First-principles data

According to r2SCAN, Ir$_{5}$NiY$_{6}$ in #65 has a Fermi-level DOS projected onto Y 4d orbitals (per eV per Y atom) of 0.22, a Fermi-level DOS projected onto Ni 3d orbitals (per eV per Ni atom) of 0.47 and a Fermi-level DOS projected onto Ir 5d orbitals (per eV per Ir atom) of 0.35. According to r2SCAN, Ag$_{3}$Pt$_{5}$ in #12 has a Fermi-level DOS projected onto Pt 5d orbitals (per eV per Pt atom) of 1.16 and a Fermi-level DOS projected onto Ag 4d orbitals (per eV per Ag atom) of 0.12. At the r2SCAN level, La5PtGa2 in Pbam shows a Fermi-level DOS projected onto La 5d orbitals (per eV per La atom) of 1.09, a Fermi-level DOS projected onto La 4f orbitals (per eV per La atom) of 0.13, a Fermi-level DOS projected onto Pt 5d orbitals (per eV per Pt atom) of 0.18, a Fermi-level DOS projected onto Ga 4s orbitals (per eV per Ga atom) of 0.028 and a Fermi-level DOS projected onto Ga 4p orbitals (per eV per Ga atom) of 0.75. According to r²SCAN+rVV10, CuIrSr$_{2}$ in #160 has a Fermi-level DOS projected onto Sr 4d orbitals (per eV per Sr atom) of 0.30, a Fermi-level DOS projected onto Ir 5d orbitals (per eV per Ir atom) of 0.71 and a Fermi-level DOS projected onto Cu 3d orbitals (per eV per Cu atom) of 0.38. At the r2SCAN level, RhMn$_{4}$Ti$_{5}$ in #123 shows a Fermi-level DOS projected onto Ti 3d orbitals (per eV per Ti atom) of 0.44, a Fermi-level DOS projected onto Mn 3d orbitals (per eV per Mn atom) of 0.83 and a Fermi-level DOS projected onto Rh 4d orbitals (per eV per Rh atom) of 0.15. According to r2SCAN, GaPtRhMn in #47 has a Fermi-level DOS projected onto Mn 3d orbitals (per eV per Mn atom) of 0.16, a Fermi-level DOS projected onto Rh 4d orbitals (per eV per Rh atom) of 0.40, a Fermi-level DOS projected onto Pt 5d orbitals (per eV per Pt atom) of 0.16, a Fermi-level DOS projected onto Ga 4s orbitals (per eV per Ga atom) of 0.071 and a Fermi-level DOS projected onto Ga 4p orbitals (per eV per Ga atom) of 0.15. According to r2SCAN, Ir$_{3}$La$_{7}$ in #186 has a Fermi-level DOS projected onto La 5d orbitals (per eV per La atom) of 1.11, a Fermi-level DOS projected onto La 4f orbitals (per eV per La atom) of 0.097 and a Fermi-level DOS projected onto Ir 5d orbitals (per eV per Ir atom) of 0.22. At the r2SCAN level, Sn$_{5}$Ag$_{3}$Sr$_{2}$ in #72 shows a Fermi-level DOS projected onto Sr 4d orbitals (per eV per Sr atom) of 0.20, a Fermi-level DOS projected onto Ag 4d orbitals (per eV per Ag atom) of 0.040, a Fermi-level DOS projected onto Sn 5s orbitals (per eV per Sn atom) of 0.038 and a Fermi-level DOS projected onto Sn 5p orbitals (per eV per Sn atom) of 0.27. According to r2SCAN, GaRhNiMg in #216 has a Fermi-level DOS projected onto Ni 3d orbitals (per eV per Ni atom) of 0.70, a Fermi-level DOS projected onto Rh 4d orbitals (per eV per Rh atom) of 0.54, a Fermi-level DOS projected onto Ga 4s orbitals (per eV per Ga atom) of 0.029 and a Fermi-level DOS projected onto Ga 4p orbitals (per eV per Ga atom) of 0.39. At the r2SCAN level, PdDyAs in #62 shows a Fermi-level DOS projected onto Dy 5d orbitals (per eV per Dy atom) of 0.030, a Fermi-level DOS projected onto Pd 4d orbitals (per eV per Pd atom) of 0.007, a Fermi-level DOS projected onto As 4s orbitals (per eV per As atom) of 0.00 and a Fermi-level DOS projected onto As 4p orbitals (per eV per As atom) of 0.005. At the r2SCAN level, Pt$_{5}$Ti$_{3}$ in #69 shows a Fermi-level DOS projected onto Ti 3d orbitals (per eV per Ti atom) of 0.65 and a Fermi-level DOS projected onto Pt 5d orbitals (per eV per Pt atom) of 0.25. According to r2SCAN, Y3Ag2In9 in Immm has a Fermi-level DOS projected onto Y 4d orbitals (per eV per Y atom) of 0.88, a Fermi-level DOS projected onto Ag 4d orbitals (per eV per Ag atom) of 0.066, a Fermi-level DOS projected onto In 5s orbitals (per eV per In atom) of 0.075 and a Fermi-level DOS projected onto In 5p orbitals (per eV per In atom) of 0.20. At the r2SCAN level, Rh$_{4}$CaSb$_{12}$ in #204 shows a Fermi-level DOS projected onto Ca 3d orbitals (per eV per Ca atom) of 0.16, a Fermi-level DOS projected onto Rh 4d orbitals (per eV per Rh atom) of 0.46, a Fermi-level DOS projected onto Sb 5s orbitals (per eV per Sb atom) of 0.081 and a Fermi-level DOS projected onto Sb 5p orbitals (per eV per Sb atom) of 0.20. At the r2SCAN level, AlZnSr in #187 shows a Fermi-level DOS projected onto Sr 4d orbitals (per eV per Sr atom) of 0.72, a Fermi-level DOS projected onto Zn 3d orbitals (per eV per Zn atom) of 0.011 and a Fermi-level DOS projected onto Al 3p orbitals (per eV per Al atom) of 0.73. At the r2SCAN level, TaNb14W in Cmmm shows a Fermi-level DOS projected onto Ta 5d orbitals (per eV per Ta atom) of 1.19, a Fermi-level DOS projected onto Nb 4d orbitals (per eV per Nb atom) of 1.12 and a Fermi-level DOS projected onto W 5d orbitals (per eV per W atom) of 0.71. According to r2SCAN, CeFe4Sb12 in Im-3 has a Fermi-level DOS projected onto Ce 5d orbitals (per eV per Ce atom) of 0.098, a Fermi-level DOS projected onto Ce 4f orbitals (per eV per Ce atom) of 0.50, a Fermi-level DOS projected onto Fe 3d orbitals (per eV per Fe atom) of 0.51, a Fermi-level DOS projected onto Sb 5s orbitals (per eV per Sb atom) of 0.008 and a Fermi-level DOS projected onto Sb 5p orbitals (per eV per Sb atom) of 0.070. According to r2SCAN, Au$_{6}$Ag$_{5}$ in #12 has a Fermi-level DOS projected onto Ag 4d orbitals (per eV per Ag atom) of 0.041 and a Fermi-level DOS projected onto Au 5d orbitals (per eV per Au atom) of 0.073. At the r2SCAN level, Ga$_{2}$PdNiCa in #119 shows a Fermi-level DOS projected onto Ca 3d orbitals (per eV per Ca atom) of 0.35, a Fermi-level DOS projected onto Ni 3d orbitals (per eV per Ni atom) of 0.68, a Fermi-level DOS projected onto Pd 4d orbitals (per eV per Pd atom) of 0.29, a Fermi-level DOS projected onto Ga 4s orbitals (per eV per Ga atom) of 0.043 and a Fermi-level DOS projected onto Ga 4p orbitals (per eV per Ga atom) of 0.48. According to r2SCAN, Zn$_{5}$Pd$_{6}$Mn in #65 has a Fermi-level DOS projected onto Mn 3d orbitals (per eV per Mn atom) of 0.17, a Fermi-level DOS projected onto Pd 4d orbitals (per eV per Pd atom) of 0.091 and a Fermi-level DOS projected onto Zn 3d orbitals (per eV per Zn atom) of 0.005. At the r²SCAN+rVV10 level, TiSb$_{3}$S$_{8}$ in #166 shows a Fermi-level DOS projected onto Ti 3d orbitals (per eV per Ti atom) of 0.73, a Fermi-level DOS projected onto Sb 5s orbitals (per eV per Sb atom) of 0.20, a Fermi-level DOS projected onto Sb 5p orbitals (per eV per Sb atom) of 0.027 and a Fermi-level DOS projected onto S 3p orbitals (per eV per S atom) of 0.19. At the r2SCAN level, Ir$_{3}$TiBa$_{4}$O$_{12}$ in #166 shows a Fermi-level DOS projected onto Ba 5d orbitals (per eV per Ba atom) of 0.034, a Fermi-level DOS projected onto Ti 3d orbitals (per eV per Ti atom) of 0.017, a Fermi-level DOS projected onto Ir 5d orbitals (per eV per Ir atom) of 1.06 and a Fermi-level DOS projected onto O 2p orbitals (per eV per O atom) of 0.27. According to r²SCAN+rVV10, Y3InS in Cmcm has a Fermi-level DOS projected onto Y 4d orbitals (per eV per Y atom) of 0.69, a Fermi-level DOS projected onto In 5s orbitals (per eV per In atom) of 0.014, a Fermi-level DOS projected onto In 5p orbitals (per eV per In atom) of 0.27 and a Fermi-level DOS projected onto S 3p orbitals (per eV per S atom) of 0.027. At the r2SCAN level, NiV2S4 in C2/m shows a Fermi-level DOS projected onto Ni 3d orbitals (per eV per Ni atom) of 0.24, a Fermi-level DOS projected onto V 3d orbitals (per eV per V atom) of 0.49 and a Fermi-level DOS projected onto S 3p orbitals (per eV per S atom) of 0.057. According to r2SCAN, SnGa$_{2}$In$_{2}$ in #127 has a Fermi-level DOS projected onto In 5s orbitals (per eV per In atom) of 0.13, a Fermi-level DOS projected onto In 5p orbitals (per eV per In atom) of 0.25, a Fermi-level DOS projected onto Ga 4s orbitals (per eV per Ga atom) of 0.088, a Fermi-level DOS projected onto Ga 4p orbitals (per eV per Ga atom) of 0.27, a Fermi-level DOS projected onto Sn 5s orbitals (per eV per Sn atom) of 0.097 and a Fermi-level DOS projected onto Sn 5p orbitals (per eV per Sn atom) of 0.39.